Simulation summary

Ag2SiSe3 (P21/c), Ag vacancy, site 4e at 0.27 0.54 0.76 by r²SCAN with HSE06 band edges → acceptor ionization energy (0/-) 0.13 eV, (0/-) level's depth below the conduction band minimum 1.55 eV
monoclinic BeP₂ (No. 15), beryllium vacancy defect, 8f site at (0.08, 0.19, 0.08) by HSE (remark: further charges may be stable) → acceptor ionization energy (0/-) 0.73 eV, (0/-) level's depth below the conduction band minimum 0.82 eV, (-/2-) level relative to the valence band maximum 1.33 eV, (-/2-) level's depth below the conduction band minimum 0.22 eV
baddeleyite-type HfO₂, aluminum–fluorine complex (Al_Hf–Fᵢ) by r²SCAN (remark: Al_Hf–F_i(0) can rearrange into a lower defect; Al_Hf–F_i can rearrange into a lower defect) → (0/2-) level relative to the valence band maximum 1.22 eV
c-BN, oxygen–silicon complex (O_N–Si_B) by HSE → (2+/0) level relative to the valence band maximum 3.94 eV, (2+/0) level's depth below the conduction band minimum 1.86 eV
moganite (SiO2) (C2/c), F on O's site, site 8f at 0.11 0.16 0.93 by r²SCAN with HSE06 band edges (remark: further charges may be stable) → (+/-) level relative to the valence band maximum 5.23 eV, (+/-) level's depth below the conduction band minimum 2.54 eV
trigonal Mo₂Se₃S (No. 156), fluorine incorporated on the selenium sublattice, 1a site at (0, 0, 0.62) by HSE → (+/0) level relative to the valence band maximum 0.68 eV, donor ionization energy (+/0) 0.54 eV
ScO2 (C2/m), Cl on O's site, site 4i at 0.4 0 0.55 by r²SCAN with HSE06 band edges → (+/0) level relative to the valence band maximum 2.73 eV, donor ionization energy (+/0) 2.58 eV, acceptor ionization energy (0/-) 2.85 eV, (0/-) level's depth below the conduction band minimum 2.47 eV
SiSe2 (P21/c), Si on Se's site, site 4e at 0.49 0.19 0.73 by DD-RSH-CAM → (-/2-) level relative to the valence band maximum 3.14 eV, (-/2-) level's depth below the conduction band minimum 0.72 eV
tetragonal AlSr₂BaO₄F (No. 140), fluorine vacancy defect by HSE → (+/0) level relative to the valence band maximum 3.21 eV, donor ionization energy (+/0) 2.90 eV, acceptor ionization energy (0/-) 4.71 eV, (0/-) level's depth below the conduction band minimum 1.41 eV
Zn4Se3S (R3m), Al on Zn's site, site 3a at 0 0 0 by r²SCAN with HSE06 band edges → (+/0) level relative to the valence band maximum 2.45 eV, donor ionization energy (+/0) 0.02 eV
tetragonal ZnLa₂BaS₅ (No. 140), yttrium incorporated on the barium sublattice by r²SCAN with HSE06 band edges → (+/0) level relative to the valence band maximum 2.32 eV, donor ionization energy (+/0) 0.02 eV
alpha-quartz GeO₂ (No. 152), boron incorporated on the germanium sublattice by HSE → acceptor ionization energy (0/-) 2.01 eV, (0/-) level's depth below the conduction band minimum 3.46 eV